Calculated properties

- tetragonal TaV2Ga2 intermetallic (P4/mbm): DFT-r2SCAN volume 15 Å³ per atom
- Ca4PuTe5 (I4/mmm): r2SCAN+rVV10 centre of gravity of the occupied Te 5p states with respect to the Fermi energy -3.52 eV
- triclinic In6GaSn intermetallic (P-1): DFT-r2SCAN mean Bader effective charge QB of In 0.05 e, mean Bader effective charge QB of Ga -0.15 e, mean Bader effective charge QB of Sn -0.16 e
- monoclinic silver indium iodide Ag2InI5 (C2): DFT-r2SCAN shear modulus of elasticity 5 GPa, E 12 GPa
- AlY on top of amorphous Al2O3: DFT-r2SCAN (remark: a learned potential made the glass; this method failed a lab check: effective work function on HfO₂) effective work function (EWF) 3.48 eV
- Ti2VMo5N4 (Pmm2), neutral Mo vacancy (site 1 of 5), 24-atom cell, from the pure elements: PET-MAD-S 1.6 (machine-learned potential) formation enthalpy 2.2 eV
- rhombohedral KPO2NH (R-3): DFT-r2SCAN occupation n_3p per K atom 6.0, mean energy of the filled potassium 3p states measured from the valence band edge -10.95 eV, occupation n_3p per P atom 1.3, mean energy of the filled phosphorus 3p states measured from the valence band edge -5.10 eV, occupation n_2p per O atom 5.1, mean energy of the filled oxygen 2p states measured from the valence band edge -1.90 eV
- trigonal lithium yttrium cadmium telluride LiYCd2Te4 (P3m1): DD-r2SCANH with spin-orbit coupling difference between the lowest direct and fundamental band gaps (E_dir − Eg) in DD-r2SCANH 0.67 eV